DFT results

TiSiC$_2$ (R3m) was studied in PET-OMAD-S (machine-learned potential), where its cell volume (hexagonal axes) equals 146.7 Å³ and its number of atoms in the cell equals 12.

Lu$_6$RhN$_4$ (I4/mmm) was studied in r2SCAN, where its conventional cell volume (22 atoms) equals 341.0 Å³.

PdAg3 (I4/mmm) was studied in PBE, where its volume of the unit cell (8 atoms) equals 136.8 Å³.

Ga$_2$VO$_4$(AsO$_4$) (P3$_2$21) was studied in r2SCAN+rVV10, where its conventional cell volume (36 atoms) equals 499.0 Å³ and its volume per atom equals 13.86 Å³.

Pd$_4$Si (P4/nbm) was studied in PET-OMAD-S (machine-learned potential), where its volume of the unit cell (Z = 2) equals 146.8 Å³ and its volume per atom equals 14.68 Å³.

Within r2SCAN, Tb$_2$PtZn (P2$_1$/m) is found to have a volume of the unit cell of 180.7 Å³ and a number of formula units Z of 2.

Within HSE06, Y$_2$HfS$_5$ (C2/m) is found to have a volume of the conventional unit cell of 415.8 Å³ and a number of formula units Z of 2.

Within HSE06, BeTeO4 (I-4) is found to have a unit-cell volume of 184.3 Å³ and a number of formula units Z of 2.

Within SCAN+rVV10, ZrPtSe$_2$Te$_2$ (P3m1) is found to have a unit cell volume of 154.0 Å³ and a number of formula units Z of 1.

Within HISS, Mg$_4$PdCu$_2$ (R$\bar{3}$m) is found to have a unit cell volume (hexagonal axes, 21 atoms) of 371.2 Å³ and a volume per atom of 17.67 Å³.

SrMnGa (P4/nmm) was studied in PBEsol, where its unit cell volume equals 140.6 Å³ and its number of atoms in the cell equals 6.

Within r2SCAN, CuAlTe2 (P-3m1) is found to have a unit cell volume (Z = 2) of 231.5 Å³ and a volume per atom of 28.94 Å³.

silver indium diselenide (C2/m) was studied in r2SCAN, where its unit-cell volume (Z = 2) equals 180.6 Å³ and its volume per atom equals 22.58 Å³.

Within PBE0, Ca$_7$Zr$_8$Ge(BO$_3$)$_{16}$ (R3) is found to have a volume of the conventional unit cell (hexagonal axes, 240 atoms) of 2731 Å³.

TiMo$_6$ (R$\bar{3}$m) was studied in PET-OMat-S (machine-learned potential), where its volume of the conventional unit cell (hexagonal axes, Z = 3) equals 330.8 Å³.

Hf$_3$ZrN$_4$ (Pmmm) was studied in PBEsol, where its unit cell volume equals 92.04 Å³ and its number of formula units Z equals 1.